When KAl5S8 in C2/m is calculated with r2SCAN meta-GGA, the volume of the unit cell (28 atoms) is 528.1 Å³.
We ran MACE-MPA-0 (machine-learned potential) on MoSiC2 in R3m and found that its volume of the unit cell (hexagonal axes, 12 atoms) is 140.1 Å³ and its volume per atom is 11.68 Å³.
We ran r2SCAN+rVV10 on RhMnAs in P-62m and found that its volume of the unit cell is 133.5 Å³ and its number of atoms in the cell is 9.
When MnSb3 in Im-3 is calculated with r2SCAN meta-GGA, the volume of the unit cell (32 atoms) is 891.2 Å³.
We ran r2SCAN meta-GGA on PtLa3Si3 in C2/m and found that its volume of the unit cell (Z = 4) is 682.1 Å³.
We ran r2SCAN meta-GGA on Zn4SeS2Te in Cm and found that its volume of the unit cell is 360.4 Å³ and its number of formula units Z is 2.
When CsCl-type TlMg is calculated with DFT (PBEsol), the volume of the unit cell is 47.47 Å³ and the number of formula units Z is 1.
When BaHfAs2 in P63/mmc is calculated with DFT-LDA, the volume of the unit cell (8 atoms) is 197.7 Å³.
When Tm2YSiO5N in Cmc21 is calculated with r2SCAN meta-GGA, the volume of the unit cell (Z = 4) is 503.6 Å³.
We ran r2SCAN meta-GGA on Ga2Sr3N4 in C2/c and found that its volume of the unit cell (36 atoms) is 563.4 Å³.
When CdTlF3 in R3c is calculated with r2SCAN meta-GGA, the volume of the unit cell (hexagonal axes) is 508.2 Å³ and the number of formula units Z is 6.
When Ir3Nb in Pm-3m is calculated with r2SCAN meta-GGA, the volume of the unit cell (Z = 1) is 59.29 Å³.
When PtSiS in Pca21 is calculated with PET-MAD-S 1.6 (machine-learned potential), the volume of the unit cell (12 atoms) is 196.8 Å³.
We ran SevenNet-0 (machine-learned potential) on Sc3O in P63/mcm and found that its volume of the unit cell (Z = 2) is 141.3 Å³ and its volume per atom is 17.66 Å³.
We ran r2SCAN meta-GGA on HgAcIO6 in P312 and found that its volume of the unit cell is 141.3 Å³ and its number of atoms in the cell is 9.
When GaAl2P2As in Imm2 is calculated with PET-OMat-S (machine-learned potential), the volume of the unit cell (Z = 2) is 260.9 Å³.